First-principles data

formula & space group & method & result \\
\hline
Sc12Co6Al & Im-3 & r2SCAN meta-GGA & energy above the ground-state hull 55 meV atom⁻¹; atomisation energy per atom 4.42 eV/atom; N(EF) 0.68 per eV per atom; Sommerfeld parameter γ from the bare DOS at EF 30.4 mJ/(mol K²); mass density 4.25 g/cm^3 \\
Fe2WB4 & #71 & r2SCAN meta-GGA & energy above the ground-state hull 56 meV atom⁻¹; atomisation energy per atom 6.26 eV/atom; N(EF) 0.30 per eV per atom; Sommerfeld parameter γ from the bare DOS at EF 5.04 mJ/(mol K²); mass density 9.61 g/cm^3; ΔEf with SOC -0.242 eV/atom \\
Pt2La2Si & #71 & r2SCAN meta-GGA & energy above the ground-state hull 133 meV atom⁻¹; atomisation energy per atom 5.90 eV/atom; N(EF) 0.45 per eV per atom; Sommerfeld parameter γ from the bare DOS at EF 5.25 mJ/(mol K²); mass density 10.37 g/cm^3; ΔEf with SOC -1.107 eV/atom \\
InNiO3 & #161 & r2SCAN+U & energy above the ground-state hull 83 meV atom⁻¹; N(EF) 0.14 per eV per atom; Sommerfeld parameter γ from the bare DOS at EF 1.70 mJ/(mol K²); mass density 6.92 g/cm^3 \\
Fe6Ta5Ti & #71 & r2SCAN meta-GGA & energy above the ground-state hull 42 meV atom⁻¹; atomisation energy per atom 6.12 eV/atom; N(EF) 0.61 per eV per atom; Sommerfeld parameter γ from the bare DOS at EF 17.4 mJ/(mol K²); mass density 12.57 g/cm^3; ΔEf with SOC -0.088 eV/atom \\
Pd9CoCr2 & #123 & r2SCAN meta-GGA & energy above the ground-state hull 16 meV atom⁻¹; atomisation energy per atom 4.15 eV/atom; N(EF) 1.23 per eV per atom; Sommerfeld parameter γ from the bare DOS at EF 34.7 mJ/(mol K²); mass density 10.63 g/cm^3 \\
Tl2Mn2CrS6 & C2/m & r2SCAN meta-GGA & energy above the ground-state hull 5 meV atom⁻¹; atomisation energy per atom 3.69 eV/atom; N(EF) 0.36 per eV per atom; Sommerfeld parameter γ from the bare DOS at EF 9.3 mJ/(mol K²); mass density 5.29 g/cm^3; ΔEf with SOC -0.767 eV/atom \\
Ti2Ni5Pt & Pbam & r2SCAN meta-GGA & energy above the ground-state hull 13 meV atom⁻¹; atomisation energy per atom 5.34 eV/atom; N(EF) 0.18 per eV per atom; Sommerfeld parameter γ from the bare DOS at EF 3.44 mJ/(mol K²); mass density 10.06 g/cm^3; ΔEf with SOC -0.551 eV/atom \\
LaYMn4Si4 & P4/mmm & r2SCAN meta-GGA & energy above the ground-state hull 4 meV atom⁻¹; atomisation energy per atom 4.59 eV/atom; N(EF) 0.53 per eV per atom; Sommerfeld parameter γ from the bare DOS at EF 12.5 mJ/(mol K²); mass density 5.26 g/cm^3 \\
Cu6La6O17 & #12 & r2SCAN meta-GGA & energy above the ground-state hull 69 meV atom⁻¹; atomisation energy per atom 5.53 eV/atom; N(EF) 0.14 per eV per atom; Sommerfeld parameter γ from the bare DOS at EF 9.9 mJ/(mol K²); mass density 6.03 g/cm^3 \\
Zn8Ag4Ge & #25 & r2SCAN meta-GGA & energy above the ground-state hull 102 meV atom⁻¹; atomisation energy per atom 2.03 eV/atom; N(EF) 0.28 per eV per atom; Sommerfeld parameter γ from the bare DOS at EF 8.5 mJ/(mol K²); mass density 8.09 g/cm^3 \\
NiLaGe3 & #65 & r2SCAN meta-GGA & energy above the ground-state hull 19 meV atom⁻¹; atomisation energy per atom 4.67 eV/atom; N(EF) 0.29 per eV per atom; Sommerfeld parameter γ from the bare DOS at EF 3.45 mJ/(mol K²); mass density 7.12 g/cm^3 \\